Computed values

[DFT-r2SCAN] SrTiF6 in Fm-3m (remark: has imaginary modes): maximum polar-mode LO frequency ω_LO = 685 1/cm
[DFT-r2SCAN] Mg2ZnSe2S in Cmc21: maximum polar-mode LO frequency ω_LO = 377 1/cm
[r2SCAN+rVV10 and PBEsol+U] MnZrSe3 in P21/m: maximum polar-mode LO frequency ω_LO = 257 1/cm
[DFT-r2SCAN] MgP6N12H4 in Cmce: maximum polar-mode LO frequency ω_LO = 3394 1/cm